First-principles data

compound, space group, theory, remark, result
Sr2ZrVO6, P21/c, r2SCAN+U, -, volume of the unit cell 253.8 Å³; number of atoms in the cell 20
CrH2, Fm-3m, PBE, not the ground state, volume of the unit cell 69.31 Å³; number of formula units Z 4
In₂Ga₃N₅, R3m, PET-OMat-S (machine-learned potential), -, volume of the unit cell (hexagonal axes) 403.9 Å³; number of formula units Z 3; volume per atom 13.46 Å³
TiNb₇N₈, Pmmm, PBEsol, -, volume of the unit cell (16 atoms) 165.6 Å³; volume per atom 10.35 Å³
AgGe₂Te₃, C2/c, MACE-MPA-0 (machine-learned potential), -, volume of the unit cell (Z = 4) 633.9 Å³; volume per atom 26.41 Å³
BaOs₂Al₉, P6/mmm, r2SCAN, -, volume of the unit cell 235.6 Å³; number of atoms in the cell 12
BaCu2SiS4, I222, HSE06, -, volume of the unit cell (16 atoms) 360.8 Å³; volume per atom 22.55 Å³
SnS, P2₁/m, PET-MAD-S 1.6 (machine-learned potential), -, volume of the unit cell 100.5 Å³; number of formula units Z 2; volume per atom 25.14 Å³
NbO₂, Fm3̄m, PET-OMat-S (machine-learned potential), -, volume of the unit cell (Z = 4) 128.2 Å³
Ba₇IrAu₃, Cm, r2SCAN, -, volume of the unit cell 883.1 Å³; number of atoms in the cell 22
CaPtGe, Imm2, HSEsol, -, volume of the unit cell 231.0 Å³; number of formula units Z 4; volume per atom 19.25 Å³
Ca₂In₃Cu₂, C2/m, PBEsol, -, volume of the unit cell (Z = 2) 304.2 Å³
MgSn₂ZnO₄, P4mm, PBE+D3(BJ), -, volume of the unit cell 116.9 Å³; number of formula units Z 1
Ta₂NbOs₃Rh₆, C2/m, r2SCAN, -, volume of the unit cell 349.8 Å³; number of atoms in the cell 24
Cs₅AsS₄Cl₂, Amm2, HSEsol, -, volume of the unit cell (Z = 2) 929.8 Å³; volume per atom 38.74 Å³
OsRh5P3, I-4m2, r2SCAN, -, volume of the unit cell (Z = 2) 251.8 Å³
Nb₂PdSe₂S₄, C2/m, r2SCAN+rVV10, -, volume of the unit cell 371.5 Å³; number of formula units Z 2; volume per atom 20.64 Å³
Ti3S4Te2, P-3m1, r2SCAN+D3(BJ), -, volume of the unit cell 194.8 Å³; number of formula units Z 1
hcp In, -, LDA, -, volume of the unit cell (2 atoms) 49.25 Å³; volume per atom 24.63 Å³
In₂AsSb, Pmn2₁, PET-OMat-S+D3(BJ) (machine-learned potential), -, volume of the unit cell 253.4 Å³; number of formula units Z 2; volume per atom 31.68 Å³
BAlN₂, P3m1, PBEsol, -, volume of the unit cell (4 atoms) 32.85 Å³
Pb₄SnSe₂Te₃, R3m, HSE06, -, "volume of the unit cell (hexagonal axes, 30 atoms) 955.8 Å³"
NaSnP, P63mc, r2SCAN, -, volume of the unit cell 153.4 Å³; number of atoms in the cell 6
KNdO₂, R3̄m, r2SCAN, -, "volume of the unit cell (hexagonal axes, 12 atoms) 209.8 Å³"